We ran hybrid DFT (HSE06) on Cu9Cd3SnSb3S13 (R3) and found that its ΔEf is -0.43 eV/atom.

When Na4KI5 (#71) is calculated with r2SCAN+rVV10 shifted to the HSE06 gap, the direct-transition absorption onset at α = 1 × 10⁴ cm⁻¹ is 4.73 eV, the computed optical absorption onset relative to Eg is 0.04 eV, the direct-transition absorption onset at α = 10 × 10⁴ cm⁻¹ is 5.64 eV, the absorption coefficient at 589 nm from direct transitions is 0.00 per μm and the theoretical maximum power conversion efficiency of a 0.5 μm thick solar cell from direct absorption is 0.0 %.

When CuBi2S3 (#2) is calculated with r2SCAN+rVV10, the ΔEf is -0.25 eV/atom.

We ran DFT (r2SCAN) on Ba2BiGa11O20 (Cm) and found that its gallium 4s occupation number per atom is 0.5, its occupied Ga 4s band center relative to the valence band maximum is -5.31 eV, its gallium 4p occupation number per atom is 0.8, its occupied Ga 4p band center relative to the valence band maximum is -3.11 eV, its oxygen 2p occupation number per atom is 5.0 and its occupied O 2p band center relative to the valence band maximum is -1.97 eV.

When Co2HfSc2 (#65) is calculated with DFT (r2SCAN), the magnitude of CQ(Hf) is 110 MHz, the highest Hf NQR frequency is 23.6 MHz, the electric field gradient (EFG) Vzz at cobalt nuclei is 0.41 ×10²¹ V/m², the EFG asymmetry parameter η at the Co site is 0.09, the magnitude of CQ(Co) is 4.15 MHz and the highest Co NQR frequency is 0.888 MHz.

We ran DFT (r2SCAN) on In2AgBa2 (#12) and found that its unscreened Drude plasma energy is 2.22 eV, its minimum unscreened plasma energy over polarizations is 1.78 eV, its lowest plasmon frequency is 9.25 eV, its localised surface plasmon Q factor (−ε1/ε2) for 633 nm light is 0.05, its solar absorptivity of the opaque material is 45 % and its T_lum (film thickness 10 nm) is 25 %.

When NiSc4B14 (#128) is calculated with DFT (r2SCAN), the Sc 3d contribution to N(EF) in states per eV per Sc atom is 0.26, the Ni 3d contribution to N(EF) in states per eV per Ni atom is 0.31 and the B 2p contribution to N(EF) in states per eV per B atom is 0.074.

We ran DFT (r2SCAN) on VLiK2O4 (#4) and found that its ΔEf is -2.44 eV/atom.

We ran DFT (LDA) on Sn4NiCo (#123) and found that its density of states within about 0.2 eV of the Fermi energy is 0.439 states/eV per atom.

We ran DFT (r2SCAN) on KClO4 (Pnma) and found that its potassium 3p occupation number per atom is 6.0, its occupied K 3p band center relative to the valence band maximum is -10.54 eV, its chlorine 3p occupation number per atom is 1.4, its occupied Cl 3p band center relative to the valence band maximum is -7.03 eV, its oxygen 2p occupation number per atom is 4.7 and its occupied O 2p band center relative to the valence band maximum is -2.54 eV.

We ran DFT (r2SCAN) on GaIn6Mg (#123) and found that its average QTAIM atomic volume of Mg is 8.5 Å^3, its average QTAIM atomic volume of In is 27.2 Å^3 and its average QTAIM atomic volume of Ga is 22.5 Å^3.

When ZnHgMgTe3 (#44) (+1.8% shear strain between [010] and [001]) is calculated with hybrid DFT (HSE06), the me* is 0.11 m₀.

When AgNd3SiSe7 (#173) (at 300 K) is calculated with r2SCAN+rVV10, the phonon frequency at 50% of cumulative κ_lat (grain size 100 nm) is 44 cm-1 and the phonon frequency at 90% of cumulative κ_lat (grain size 100 nm) is 92 cm-1.

We ran r2SCAN+rVV10 on Ba2InBiAs (P21/m) and found that its magnetization is 0.025 T and its spin polarization of the density of states at the Fermi level is -3 %.

We ran hybrid DFT (HSE06) on Al on Hf's site next to Mg on Hf's site in HfZrO4 (Pc) (an ordered alloy) and found that its binding energy Eb for EF = Ev + Eg/2 (positive = bound) is -0.07 eV and its binding energy Eb for n-type limit, EF = Ec (positive = bound) is -0.07 eV.

When Y6Te3SeS2 (C2/m) is calculated with r2SCAN+rVV10, the Re εr at 633 nm wavelength is -1.3 and the ε2 at 633 nm is 14.

When Zr6InGa (P4/mmm) is calculated with DFT (r2SCAN), the shear modulus is 54.7 GPa, the Young's modulus (Y) is 139 GPa, the Poisson ratio (ν) is 0.27, the calculated density is 7.10 g/cm3, the K is 102 GPa and the AU is 0.76.

When RuTaLa (#129) is calculated with DFT (r2SCAN), the Re εr at 633 nm wavelength is 5.7 and the ε2 at 633 nm is 22.

We ran DFT (r2SCAN) on LiSi2N3 (#36) and found that its average on-site force constant of Li is 64 N/m, its average on-site force constant of Si is 583 N/m and its average on-site force constant of N is 424 N/m.

When Sr3BaSbBr5 (#44) (-0.8% biaxial strain in the (010) plane) is calculated with DFT (PBEsol), the cell volume per atom is 35.8 A^3/atom.

When Au2Al (phase not stated) is measured, the band gap is 0 eV (metallic, no gap). We ran optB88-vdW on MoSi2-type Au2Al and found that its computed band-gap energy is 0.00 eV.

When Au4Ag3Mg2 (#12) is calculated with DFT (r2SCAN), the DOS at the Fermi level is 0.24 per eV per atom.

When GaNi3Te2 (#194) is calculated with r2SCAN+rVV10, the optical reflectivity R at 450 nm is 49 %, the optical reflectivity R at 550 nm is 45 %, the optical reflectivity R at 633 nm is 43 % and the optical reflectivity R at 650 nm is 41 %.

We ran r2SCAN+rVV10 on NpRbCl2F6 (#71) and found that its ΔEf is -2.80 eV/atom.

We ran DFT (r2SCAN) on Rh2DySi2 (#139) and found that its electrical resistivity along the a axis at 300 K is 25 μΩ-cm and its c-axis resistivity at 300 K is 12 μΩ-cm.

We ran DFT (r2SCAN) on TiNbC2 (#59) (on the lattice of ZrTiC2) and found that its bulk resistivity at room temperature is 36.9 μΩ-cm.

When Fe2Ni5Si (Pbam) is calculated with DFT (r2SCAN), the electric field gradient (EFG) Vzz at iron nuclei is -2.36 ×10²¹ V/m², the EFG asymmetry parameter η at the Fe site is 0.17, the electric field gradient (EFG) Vzz at silicon nuclei is 0.64 ×10²¹ V/m² and the EFG asymmetry parameter η at the Si site is 0.51.

We ran r2SCAN+rVV10 with HSE06 band edges on an As antisite on the Al site (As_Al) in Al2SbAs (#115) and found that its trap level Et − Ev (2+/+) is 0.17 eV, its trap depth Ec − Et (2+/+) is 1.16 eV, its trap level Et − Ev (+/0) is 0.63 eV and its trap depth Ec − Et (+/0) is 0.70 eV.

When ilmenite-type TlSbO3 (#148) (at 300 K) is calculated with r2SCAN+rVV10, the median mean free path of heat carriers is 9.0 nm, the median velocity of the phonons responsible for heat conduction is 2.2 km/s and the median relaxation time of heat-carrying phonons is 4.3 ps.

When Sr3MgBr8 (C222) is calculated with r2SCAN+rVV10, the me* is 0.43 m₀.

We ran r2SCAN+U on Pu2MgCuO8 (#65) and found that its cell volume per atom is 12.1 A^3/atom.

We ran DFT (r2SCAN) on In2MgSe2Te2 (#1) and found that its lowest ω_opt(Γ) (< 0 if imaginary) is 56.99 cm-1, its average electronic part of the relative permittivity is 6.651 and its static refractive index n(0) averaged over directions is 2.579.